Simulation summary

## AlSbO$_{4}$ (100) surface (Cmmm)
r2SCAN results
valence band maximum below the vacuum level: 8.06 eV

## PrZnSbO (101) surface (P4/nmm), d$_{slab}$ = 3.7 Å
HSE06 results
remark: doubtful
valence band maximum below the vacuum level: 3.38 eV

## C$_{2}$N$_{2}$H$_{5}$Cl (Cmc2$_{1}$), 2D form, 1-layer slab
TASK results
remark: doubtful
valence band maximum below the vacuum level: 7.89 eV

## Sr$_{2}$SnS$_{4}$ (110) surface (Ama2), top layer S, then 3 S, from the bulk band edges
r2SCAN+rVV10 results
valence band maximum below the vacuum level: 6.76 eV

## Hf$_{2}$SSe$_{3}$ (P2/m), 2D form, number of layers: 2
HISS+SOC results
valence band maximum below the vacuum level: 6.38 eV

## MgBeTe$_{2}$ (101) surface (I$\bar{4}$2d), top layer a half-occupied layer of Te, then Mg, from the bulk band edges
r2SCAN+rVV10 results
valence band maximum below the vacuum level: 6.21 eV

## Ba$_{3}$Al$_{3}$P$_{5}$ (0001) surface (R$\bar{3}$c), top layer 3 Ba, then 3 P, from the bulk band edges
HSE06 results
valence band maximum below the vacuum level: 3.30 eV

## NaInS$_{2}$ (10$\bar{1}$1) surface (R$\bar{3}$m), top layer a half-occupied layer of Na, then S, from the bulk band edges
HSE06 results
valence band maximum below the vacuum level: 5.74 eV

## Y$_{2}$ZnO$_{4}$ (100) surface (C2/m), top layer O, then O and Y, from the bulk band edges
r2SCAN results
valence band maximum below the vacuum level: 6.48 eV

## Sc$_{2}$Bi$_{2}$Sb$_{2}$Te$_{9}$ (Cm), 2D form, 1-layer slab
N12 results
valence band maximum below the vacuum level: 4.84 eV

## Ga$_{2}$TeSe, 2D form, 180°-twisted bilayer with Se in the hollow position
rev-vdW-DF2 results
remark: doubtful
valence band maximum below the vacuum level: 5.02 eV

## Cs$_{2}$MgI$_{4}$ (100) surface (I4/mmm), d$_{slab}$ = 5.8 Å
HSE06 results
valence band maximum below the vacuum level: 5.91 eV

## Ba5Se4S (Immm), (001) surface, ending in half a plane of BaSe over BaSe, BaSe and BaS, from the bulk band edges
HSE06 results
valence band maximum below the vacuum level: 4.95 eV

## Cs$_{2}$P$_{2}$S$_{6}$ (110) surface (Immm)
r2SCAN results
valence band maximum below the vacuum level: 5.29 eV

## Mg$_{2}$RuH$_{6}$ (111) surface (Fm$\bar{3}$m), top layer MgH$_{3}$, then Ru, from the bulk band edges
r2SCAN results
valence band maximum below the vacuum level: 5.71 eV

## SbAsS$_{3}$ (001) surface (Pnma), top layer S, then AsS, from the bulk band edges
r2SCAN+rVV10 results
valence band maximum below the vacuum level: 5.59 eV

## Na$_{2}$TeO$_{3}$ (001) surface (P2$_{1}$/c), top layer O (out of NaO$_{2}$), then Te (out of TeO), O (out of TeO), NaO (out of NaO$_{2}$), Na, Na, NaO$_{2}$, TeO, TeO, NaO$_{2}$ and Na, from the bulk band edges
r2SCAN results
valence band maximum below the vacuum level: 5.68 eV

## orthorhombic Ni$_{4}$Nb$_{2}$O$_{9}$ (100) surface (Pbcn)
r2SCAN+U results
valence band maximum below the vacuum level: 6.00 eV

## GeS, 2D form
r2SCAN+SOC results
remark: doubtful
valence band maximum below the vacuum level: 6.72 eV

## Te$_{2}$As$_{2}$S (P$\bar{1}$), 2D form, 1-layer slab
r2SCAN+D3(BJ) results
valence band maximum below the vacuum level: 5.28 eV

## V$_{6}$WO$_{12}$ (11$\bar{2}$0) surface (R$\bar{3}$), d$_{slab}$ = 8.9 Å
r2SCAN results
valence band maximum below the vacuum level: 3.70 eV

## Sr$_{2}$FeUO$_{6}$ (010) surface (P2$_{1}$/c), top layer O, then O, from the bulk band edges
HSE06 results
valence band maximum below the vacuum level: 5.02 eV

## Cu$_{2}$InGaTe$_{4}$ (101) surface (I$\bar{4}$), top layer Cu, then Te and Cu, from the bulk band edges
HSE06 results
valence band maximum below the vacuum level: 5.16 eV

## β-Ni$_{2}$P$_{2}$O$_{7}$ (11$\bar{1}$) surface, top layer a half-occupied layer of O, then a half-occupied layer of O and P, from the bulk band edges
r2SCAN+U results
valence band maximum below the vacuum level: 9.60 eV